Simulation summary

formula	space group	method	result
Sr$_{8}$InAl$_{11}$O$_{24}$Se$_{2}$	P$\bar{4}$	HSE	volume of the conventional unit cell 822.5 Å³; number of formula units Z 1
thallium beryllium fluoride TlBe$_{2}$F$_{5}$	P31m	r²SCAN+rVV10	cell volume (8 atoms) 103.1 Å³
TiWPtAl5	Pmm2	HSE	cell volume 120.7 Å³; number of atoms in the cell 8
Cu3Mn4ThO12	Im-3	r²SCAN	volume of the conventional unit cell (Z = 2) 394.8 Å³; volume per atom 9.870 Å³
PbZn$_{4}$S$_{2}$Te$_{3}$	Cm	HSE	volume of the unit cell (20 atoms) 553.7 Å³
chromium gallium fluoride CrGaF$_{6}$	P3	MACE-MPA-0 (machine-learned potential)	cell volume 307.7 Å³; number of formula units Z 3
MnRu$_{4}$CuGa$_{2}$ intermetallic	P4/mmm	PET-OMat-S (machine-learned potential)	cell volume V 107.6 Å³; number of atoms in the cell 8
Pb$_{7}$S$_{5}$Se$_{2}$	C2/m	GGA-PBEsol	unit cell volume (Z = 2) 740.8 Å³; volume per atom 26.46 Å³
potassium sodium copper sulfide KNa$_{3}$Cu$_{4}$S$_{4}$	C2/m	PET-MAD-S 1.6+D3(BJ) (machine-learned potential)	volume of the unit cell 435.1 Å³; number of formula units Z 2; volume per atom 18.13 Å³
rubidium palladium silicide Rb$_{6}$PdSi$_{2}$	R$\bar{3}$m	r²SCAN	unit-cell volume (hexagonal axes, Z = 3) 1083 Å³
wittichenite BiCu$_{3}$S$_{3}$	-	optB86b-vdW	unit-cell volume 519.4 Å³; number of atoms in the cell 28
CsNO$_{2}$	P2$_{1}$	r²SCAN+rVV10	cell volume (Z = 2) 155.2 Å³
TaVW$_{4}$Mo$_{2}$ intermetallic	P$\bar{4}$m2	GGA-PBEsol	unit cell volume 123.9 Å³; number of formula units Z 1; volume per atom 15.48 Å³
MoWV$_{8}$ intermetallic	P$\bar{1}$	HSE12s	conventional cell volume 135.1 Å³; number of formula units Z 1
ZnFeSiO$_{4}$	Imma	r²SCAN+U	cell volume (28 atoms) 275.8 Å³
Dy5Pd2Bi	I4/mcm	GGA-PBE	volume of the conventional unit cell (Z = 4) 842.2 Å³; volume per atom 26.32 Å³
magnesium cadmium zinc oxide Mg$_{2}$CdZnO$_{4}$	R$\bar{3}$m	GGA-PBEsol	cell volume V (hexagonal axes) 248.3 Å³; number of formula units Z 3
Na$_{3}$BO$_{3}$	P$\bar{1}$	GGA-PBEsol	unit-cell volume 166.0 Å³; number of formula units Z 2
C$_{6}$H$_{4}$IN$_{3}$	Fdd2	HSE06+D3(BJ)	unit cell volume (224 atoms) 2905 Å³
strontium nickel zinc nitride Sr$_{2}$NiZnN	P4/mmm	r²SCAN	cell volume V (5 atoms) 105.4 Å³
rubidium molybdenum chloride Rb$_{3}$MoCl$_{6}$	R$\bar{3}$	r²SCAN+U	volume of the unit cell (hexagonal axes) 979.5 Å³; number of atoms in the cell 30
TiMn$_{2}$ intermetallic	P6$_{3}$/mmc	GGA-PBEsol	unit cell volume 146.0 Å³; number of atoms in the cell 12
cesium rhodium fluoride Cs$_{3}$RhF$_{6}$	C2/m	GGA-PBEsol	unit cell volume (Z = 2) 418.5 Å³
orthorhombic Co₃NaO₆	Cmcm, no. 63	r²SCAN	unit cell volume (40 atoms) 450.8 Å³